| Compound | Symmetry | Method | Result |
|---|---|---|---|
| Na$_2$NiBr$_4$ | Cmmm | r2SCAN+U+rVV10 | hole mass (along c) 0.50 m_e |
| Na$_2$CePmS$_4$ | P2/m | r2SCAN | hole mass (along b) 17 m_e |
| K3FeNp2O9 | P-3m1 | r2SCAN | hole mass (in the ab plane) 17 m_e |
| CuC$_{10}$N$_3$H$_9$Cl$_2$ | C2 | r2SCAN+rVV10 | hole mass (at 14° from [101]) 2.9 m_e; hole mass (along b) 9.6 m_e; hole mass (at 30° from c) 27 m_e |
| C$_{10}$H$_{14}$CdN$_4$O$_4$ | P$\bar{1}$ | r2SCAN+rVV10 | hole mass (along a) 1.6 m_e |
| Cs4Ag2AsP | Amm2 | r2SCAN+rVV10 | hole mass (along b) 0.91 m_e; hole mass (along a) 2.0 m_e; hole mass (along c) 3.1 m_e |
| NaTlAg2Te2 | P-3m1 | r2SCAN+rVV10 | hole mass (in the ab plane) 0.34 m_e; hole mass (along c) 8.9 m_e |
| Sr(HF$_2$)$_2$ | Fddd | r2SCAN | hole mass (along b) 5.3 m_e; hole mass (along a) 13 m_e; hole mass (along c) 20 m_e |
| LiBa$_3$IrO$_6$ | C2/c | r2SCAN | hole mass (along [101]) 13 m_e; hole mass (along b) 41 m_e |
| Cs$_2$PtPo$_2$ | Immm | r2SCAN+rVV10 | hole mass (along b) 0.62 m_e; hole mass (along a) 1.2 m_e; hole mass (along c) 2.2 m_e |
| C12H20Cl2N2OPt | P-1 | r2SCAN+rVV10 | hole mass (at 11° from the normal to the bc plane) 27 m_e; hole mass (at 22° from [01−1]) 34 m_e |
| K$_2$SeCl$_2$F$_4$ | I4/mmm | r2SCAN | hole mass (in the ab plane) 3.2 m_e; hole mass (along c) 1.8 m_e |